Computed values

VTi3O8 in C222 by G0W0 from HSE06 → minimum spin-conserving direct band gap (HSE06+G0W0) 2.94 eV, splitting between majority- and minority-spin conduction band edges in HSE06-based G0W0 0.16 eV, HSE06+G0W0 band gap 2.58 eV, VBM exchange splitting ΔEex (G₀W₀/HSE06) 1.46 eV